Calculated properties

crystal	space group	expt.	method	result
thorite (thorium silicate) (ThSiO4)	-	ThSiO4 (phase not stated): melting point 2252 K	PET-MAD corrected by r²SCAN, by thermodynamic integration	melting point 1919 K; enthalpy of fusion from a DFT-corrected potential 91.2 kJ/mol; ΔV$_{fus}$/V (interatomic potential with DFT correction) 8.6 %
SrHg	Pm-3m	-	PBEsol	orientation-averaged linear thermal expansion coefficient α$_L$(300 K) 23.14 ×10⁻⁶ K⁻¹; thermodynamic Grüneisen parameter γ$_{th}$ at room temperature 1.691; C$_p$ at room temperature 51.98 J/(mol K); entropy S at T = 298.15 K 109.44 J/(mol K)
B20 ruthenium monosilicide (RuSi)	-	-	PET-OMAD-S (machine-learned potential)	lowest zone-centre optic mode frequency (negative when imaginary) 138.1 cm⁻¹; orientation-averaged linear thermal expansion coefficient α$_L$(300 K) 5.650 ×10⁻⁶ K⁻¹; thermodynamic Grüneisen parameter γ$_{th}$ at room temperature 1.212; C$_p$ at room temperature 43.88 J/(mol K); entropy S at T = 298.15 K 48.26 J/(mol K)
vacancy-ordered double perovskite cesium tellurium iodide (Cs2TeI6)	-	-	r²SCAN+rVV10, harmonic	phonon entropy at 298 K calculated with r2SCAN 524.7 J/(mol K); minimum r2SCAN phonon frequency at cell-doubling zone-boundary points (negative if imaginary) 17 cm⁻¹; r2SCAN wavenumber of the highest optical mode at Γ excluding the non-analytical term 160 cm⁻¹; average phonon frequency ⟨ω⟩ calculated with r2SCAN 66 cm⁻¹; zero-point energy (r2SCAN) 12.2 meV atom⁻¹; ratio of the frequencies just above and just below the lowest phonon gap in r2SCAN (1 for a gapless spectrum) 1.5